Calculations on C$_{2}$H$_{18}$CoN$_{2}$O$_{12}$S$_{2}$ in P$\bar{1}$, No. 2 with r2SCAN+U+rVV10 yield an EFG tensor eigenvalue V$_{zz}$ for N of 2.65 ×10²¹ V/m², a η of the EFG at N of 0.33, a magnitude of C$_{Q}$(N) of 1.31 MHz, a position of the highest-frequency peak in the nitrogen NQR spectrum of 1.09 MHz, an EFG tensor eigenvalue V$_{zz}$ for Co of -9.15 ×10²¹ V/m² and a η of the EFG at Co of 0.86.
With DFT-r2SCAN, we obtain for Sn$_{2}$Mn$_{6}$CN in P4/mmm, No. 123 a log-log slope of magnetic moment versus volume of 0.77 and an incompressibility K of 98.5 GPa.
Calculations on a $\mathrm{Pb_{Mo}}$ center (next to 8 Mo and 4 Ru) in CoRu$_{8}$Mo$_{5}$ in Cm, No. 8 (1 in 15) with GAM yield a N(E) within ~0.4 eV of E$_{F}$ of 1.035 states/eV per atom.
With DFT-r2SCAN, we obtain for AlSmO$_{3}$ perovskite (remark: 4f levels left out) an E$_{hull}$ of 0.0 meV/atom and a density of 7.17 g/cm3. In experiments on it, the density is 7.18 g/cm³ (perovskite).
With r2SCAN+rVV10, we obtain for Zn$_{2}$HgAg$_{2}$ in P4/mbm, No. 127 a bulk modulus K of 95 GPa.
With r2SCAN+U+rVV10, we obtain for Suzuki-phase MnNa$_{6}$Br$_{8}$ a first-neighbor distance r(Mn–Br) of 2.73 Å and a first-neighbor distance r(Na–Br) of 2.93 Å.
Calculations on TlAgS in Pnma with DFT-r2SCAN yield a low-frequency dielectric constant of 29.6.
Calculations on CaTe$_{2}$ in Pa$\bar{3}$, No. 205 with DFT-HSE06 yield a volume of 36.2 Å³/atom.
Calculations on NaU(SO$_{4}$)$_{2}$·H$_{2}$O in P3$_{2}$21, No. 154 with r2SCAN+U yield an electron occupation of the 6d subshell per uranium atom of 1.0, a mean energy of the filled uranium 6d states measured from the valence band edge of -7.20 eV, an electron occupation of the 5f subshell per uranium atom of 3.2, a mean energy of the filled uranium 5f states measured from the valence band edge of -0.05 eV, an electron occupation of the 1s subshell per hydrogen atom of 0.3 and a mean energy of the filled hydrogen 1s states measured from the valence band edge of -10.26 eV.
Calculations on electrons in the conduction band of BiAsSe$_{3}$ in P2$_{1}$/m, No. 11 with r2SCAN + spin-orbit coupling (remark: The undoped crystal's own electrons and holes change the coefficient by 10 μV/K or more up to 10¹⁹ per cm³ at 600 K and up to 10²⁰ at 900 K, and the second set's often at heavier doping and lower temperature too. Those values hang on the gap, and on giving electrons and holes the same relaxation time. r2SCAN usually makes a gap too narrow. HSE06 gives these bands a gap of 0.67 eV) yield a thermoelectric power at 900 K and a carrier density of 1e+19 cm⁻³ of -137 μV K⁻¹, a thermoelectric power at 900 K and a carrier density of 1e+20 cm⁻³ of -248 μV K⁻¹ and a thermoelectric power at 900 K and a carrier density of 1e+21 cm⁻³ of -123 μV K⁻¹.
Calculations on ordered Sr$_{0.5}$Ca$_{0.5}$ in P4/mmm, No. 123 with DFT-r2SCAN yield a first-neighbor distance r(Sr–Ca) of 4.12 Å.
With r2SCAN+U, we obtain for WMnYKO$_{6}$ in P2$_{1}$, No. 4 a magnetic moment of 0.00 μB per atom.
With DFT-r2SCAN, we obtain for InPd$_{4}$Sc$_{2}$Y in R$\bar{3}$m, No. 166 an EFG tensor eigenvalue V$_{zz}$ for In of 0.46 ×10²¹ V/m², a η of the EFG at In of 0.00, a magnitude of C$_{Q}$(In) of 8.65 MHz and a position of the highest-frequency peak in the indium NQR spectrum of 1.44 MHz.
With r2SCAN with HSE06 band edges, we obtain for N on O's site in La2Ti2SiO9 in C2/m (site 4i at 0.47 0 0.81) a 300 K emission peak width (FWHM) for capture of a CBM electron by the 0 charge state of 0.74 eV.
With r2SCAN+rVV10, we obtain for a random solid solution of HgTe$_{0.5}$S$_{0.5}$ in P3$_{2}$21, No. 154 a volume of 27.7 Å³/atom.
With r2SCAN with HSE06 band edges, we obtain for a film of TaN on InAs (110) (remark: this method failed a lab check: a barrier's change between two contacts on one III–V crystal; this method failed a lab check: a barrier's change between two nitrides or other such compounds on Si or Ge) a Schottky barrier Φ$_{n}$ of -0.38 eV and a Schottky barrier Φ$_{p}$ of 0.63 eV.
With DFT-HSE06, we obtain for a $\mathrm{Mg_{Al}}$ center in SnAlSbO$_{6}$ in P$\bar{3}$1c, No. 163 (remark: further charges may be stable) a (0/-) defect level above the top of the valence band of 0.82 eV and a (0/-) defect level below the bottom of the conduction band of 2.74 eV.
Calculations on GaCu$_{2}$SmSr$_{2}$O$_{7}$ in Ima2, No. 46 with DFT-r2SCAN yield a hole effective mass along [010] of 0.33 m_e and a hole effective mass along [001] of 0.50 m_e.
With DFT-r2SCAN, we obtain for the Ga$_{2}$Cu$_{2}$Se$_{3}$S (110) surface in C2, No. 5 (S termination above Ga and, on the other side, Cu termination above Se) a mean specific surface energy of 0.51 J/m2 and a mean direction-averaged surface stress (tensile positive) of -0.1 N/m.
Calculations on InGa2Sb3 in Cc with DFT-HSE06 yield a calculated E$_{gap}$ of 0.65 eV.
With r2SCAN+rVV10, we obtain for Ta2WSeS5 in Cm an electron occupation of the 5d subshell per tantalum atom of 3.9, an electron occupation of the 5d subshell per tungsten atom of 4.8, an occupied W 5d band center relative to the Fermi level of -3.15 eV, an electron occupation of the 4p subshell per selenium atom of 4.3, an occupied Se 4p band center relative to the Fermi level of -2.84 eV and an electron occupation of the 3p subshell per sulfur atom of 4.4.
Calculations on As on Ge's site in chalcopyrite ZnGeAs2 in I-42d with r2SCAN with HSE06 band edges yield an emission linewidth at 300 K for hole capture by the 0 charge state of 0.19 eV.
Calculations on TaAg$_{3}$Ca$_{2}$O$_{6}$ in C2/m, No. 12 (at 600 K) with DFT-r2SCAN yield an intragrain lattice thermal conductivity along a for a grain size of 100 nm of 2.0 W/m·K, a lattice contribution to the thermal conductivity along b within one grain of size 100 nm of 2.0 W/m·K and an intragrain lattice thermal conductivity along c for a grain size of 100 nm of 3.5 W/m·K.
With HSE06 + spin-orbit coupling, we obtain for positive charge carriers (holes) in Sn$_{2}$Zn$_{2}$As$_{3}$P in C2, No. 5 a largest ratio of power factor to scattering time at 300 K with a thermopower of at least 100 μV/K in magnitude of 6.5 ×10¹⁰ W/(m K² s) and a largest ratio of power factor to scattering time at 600 K with a thermopower of at least 100 μV/K in magnitude of 28 ×10¹⁰ W/(m K² s).